First-principles data

Compound, Symmetry, Method, Result
monoclinic Al1 As6 Ga1 In4, #8, LAK, unit cell volume 666.7 Å³; number of formula units Z 2
cubic Ba2 Fe1 I6, #225, PBE, unit cell volume 1362 Å³; number of formula units Z 4
Li3GaO3, C2221, r2SCAN, unit cell volume 268.2 Å³; number of atoms in the cell 28
BiNiO3, R3, r²SCAN+U, unit cell volume (hexagonal axes) 369.3 Å³; number of atoms in the cell 30
tetragonal Ir4 Mg1 Sn1 Zn2, #123, r2SCAN, unit cell volume (Z = 1) 116.9 Å³; volume per atom 14.61 Å³
Be4TeS3, Pm, r²SCAN+D3(BJ), unit cell volume 142.3 Å³; number of atoms in the cell 8
tetragonal Nb1 O4 Pb2, #139, LAK, unit cell volume (14 atoms) 220.4 Å³; volume per atom 15.74 Å³
MgBiF6, C2/m, rev-vdW-DF2, unit cell volume 225.6 Å³; number of formula units Z 2
rhombohedral Ge1 Si5 Sn4, #160, rev-vdW-DF2, unit cell volume (hexagonal axes) 806.0 Å³; number of formula units Z 3; volume per atom 26.87 Å³
YPd2Be5, C2/m, r2SCAN, unit cell volume (Z = 2) 197.8 Å³
B2 CoFe, #221, PBEsol, unit cell volume (Z = 1) 22.19 Å³; volume per atom 11.10 Å³
trigonal F3 Y1, #165, r²SCAN0, unit cell volume 271.7 Å³; number of formula units Z 6
tetragonal Cu3 Sb1 Te4, #121, SOGGA, unit cell volume 429.1 Å³; number of atoms in the cell 16; volume per atom 26.82 Å³
orthorhombic Hf1 O4 Si1, #65, MACE-MPA-0 (machine-learned potential), unit cell volume 122.3 Å³; number of formula units Z 2
tetragonal Cd2 Mg1 S4 Zn1, #111, r2SCAN, unit cell volume 185.1 Å³; number of atoms in the cell 8; volume per atom 23.14 Å³
tetragonal Mn1 N4 Ni1 Ti2, #119, r2SCAN, unit cell volume (Z = 2) 149.4 Å³; volume per atom 9.340 Å³